DFT results

DFT-r2SCAN gives VNb2CN2 (P-6m2, no. 187) a minimum optical phonon frequency ω_min at the Γ point (imaginary modes negative) of 158.8 cm-1.
DFT-r2SCAN predicts that fluorite-type CoSi2 (Fm-3m, no. 225) (uniaxial strain ε = -0.75% along [001]) has a minimum optical phonon frequency ω_min at the Γ point (imaginary modes negative) of 336.8 cm-1, a phonon contribution to the basal-plane electrical resistivity at 300 K of 8.824 μΩ cm, a phonon-limited electrical resistivity ρ_c at 300 K of 9.041 μΩ cm, an electron-phonon coupling parameter of 0.385 and an electron MFP at 300 K of 11.14 nm. In the lab, unstrained CoSi2 (Fm-3m) shows a resistivity of 17.2 μΩ cm (single crystal, 298 K, high residual resistivity from defects). In the lab, unstrained CoSi2 (fluorite, Fm-3m) shows a resistivity of 15 μΩ cm (298 K, approximate).
DFT-r2SCAN gives RuMg (P-6m2, no. 187) a minimum optical phonon frequency ω_min at the Γ point (imaginary modes negative) of 153.8 cm-1.
DFT-r2SCAN predicts that HfN (P63/mmc, no. 194) has a minimum optical phonon frequency ω_min at the Γ point (imaginary modes negative) of 127.1 cm-1, a phonon contribution to the basal-plane electrical resistivity at 300 K of 32.05 μΩ cm, a phonon-limited electrical resistivity ρ_c at 300 K of 8.860 μΩ cm, an electron-phonon coupling parameter of 0.428 and an electron MFP at 300 K of 8.401 nm. In experiments on HfN (cubic, Fm-3m), the resistivity is 33 μΩ cm (298 K). In experiments on HfN (rock-salt, Fm-3m), the resistivity is 33 μΩ cm (bulk, approximate).